BaZrO<sub>3</sub>(100) on top of TiC(100)
functional: r²SCAN+rVV10
remark: this method missed its lab check
static permittivity of the film's bulk crystal along the normal: 50.1
electronic permittivity of the film's bulk crystal along the normal: 4.51

CaZrO<sub>3</sub>(100) on top of IrO<sub>2</sub>(100)
functional: r²SCAN+rVV10
remark: this method missed its lab check
static permittivity of the film's bulk crystal along the normal: 28.4
electronic permittivity of the film's bulk crystal along the normal: 4.32

trigonal La<sub>2</sub>O<sub>3</sub>(0001) on top of Nb(111)
functional: r²SCAN+rVV10
remark: this method missed its lab check
static permittivity of the film's bulk crystal along the normal: 24.9
electronic permittivity of the film's bulk crystal along the normal: 4.42

Mg(OH)<sub>2</sub>(0001) on top of 1L MoS<sub>2</sub>
functional: r²SCAN+rVV10
remark: this method missed its lab check
static permittivity of the film's bulk crystal along the normal: 4.10
electronic permittivity of the film's bulk crystal along the normal: 2.56